DFT results

crystal & symmetry & functional & result \\
\hline
Ba$_{2}$TeSe$_{2}$ & #139 & LDA & volume of the conventional unit cell 324.0 Å³; number of atoms in the cell 10; volume per atom 32.40 Å³ \\
Al$_{2}$Sr$_{3}$Ge$_{4}$ & #12 & r2SCAN & volume of the conventional unit cell (Z = 2) 441.8 Å³; volume per atom 24.55 Å³ \\
MoW$_{3}$Se$_{2}$Te$_{6}$ & #156 & rev-vdW-DF2 & volume of the conventional unit cell 289.6 Å³; number of formula units Z 1; volume per atom 24.14 Å³ \\
GeS$_{2}$ & #137 & PET-MAD-S 1.6+D3(BJ) (machine-learned potential) & volume of the conventional unit cell 134.3 Å³; number of atoms in the cell 6; volume per atom 22.38 Å³ \\
Rh4Ni & R-3m & PBEsol & volume of the conventional unit cell (hexagonal axes, 15 atoms) 194.8 Å³; volume per atom 12.99 Å³ \\
Zn$_{5}$S$_{2}$Se$_{3}$ & #119 & PBEsol & volume of the conventional unit cell 421.0 Å³; number of formula units Z 2 \\
Pt$_{2}$TaSeS$_{4}$Te & #8 & rev-vdW-DF2 & volume of the conventional unit cell (Z = 2) 375.4 Å³; volume per atom 20.86 Å³ \\
AsF$_{5}$ & #155 & r²SCAN+rVV10 & volume of the conventional unit cell (hexagonal axes, Z = 3) 266.9 Å³; volume per atom 14.83 Å³ \\
Hf$_{7}$O$_{8}$N$_{4}$ & #1 & PBE & volume of the conventional unit cell 231.4 Å³; number of formula units Z 1 \\
YGa2N3 & P3m1 & LDA & volume of the conventional unit cell (12 atoms) 157.7 Å³ \\
HfAl$_{2}$SrO$_{6}$ & #123 & MACE-MPA-0 (machine-learned potential) & volume of the conventional unit cell (Z = 1) 102.9 Å³; volume per atom 10.29 Å³ \\
Cu$_{2}$BaTe$_{2}$ & #164 & r2SCAN & volume of the conventional unit cell 136.4 Å³; number of formula units Z 1; volume per atom 27.27 Å³ \\
Na$_{3}$Ni$_{2}$S$_{2}$O$_{8}$F$_{3}$ & #42 & r2SCAN & volume of the conventional unit cell 866.2 Å³; number of atoms in the cell 72 \\
CaI2 & P-3m1 & r2SCAN & volume of the conventional unit cell (Z = 1) 127.9 Å³ \\
Ni$_{13}$Ca$_{3}$Sr & #160 & r2SCAN & volume of the conventional unit cell (hexagonal axes, Z = 3) 753.8 Å³ \\
La2Ag4SnGa & R-3m & PBE & volume of the conventional unit cell (hexagonal axes, Z = 3) 561.1 Å³; volume per atom 23.38 Å³ \\